Simulation summary

DFT (r2SCAN) gives orthorhombic CaO₃Zr in Pnma, orthorhombic a K/G of 1.75, a v_l of 7.90 km s⁻¹, a shear-wave speed c_s of 4.50 km s⁻¹, an average sound speed v_avg of 5.00 km s⁻¹, a Θ_D of 635 K and a κ_min of 1.7 W/(m·K).
DFT (r2SCAN) gives Sc3Hf2NbN6 in C2/m (remark: metallic, and in good metals electrons carry most of the heat) a K/G of 1.42, a v_l of 7.70 km s⁻¹, a shear-wave speed c_s of 4.64 km s⁻¹, an average sound speed v_avg of 5.13 km s⁻¹, a Θ_D of 681 K and a κ_min of 1.9 W/(m·K).
DFT (r2SCAN) predicts that tetragonal Ni₂YZn₂ in I4/mmm, tetragonal (remark: metallic, and in good metals electrons carry most of the heat) has a K/G of 3.59, a v_l of 4.67 km s⁻¹, a shear-wave speed c_s of 2.11 km s⁻¹, an average sound speed v_avg of 2.37 km s⁻¹, a Θ_D of 282 K and a κ_min of 0.79 W/(m·K).
DFT (r2SCAN) predicts that Ga7BN8 in Cm has a K/G of 1.70, a v_l of 7.90 km s⁻¹, a shear-wave speed c_s of 4.54 km s⁻¹, an average sound speed v_avg of 5.04 km s⁻¹, a Θ_D of 683 K and a κ_min of 2.0 W/(m·K).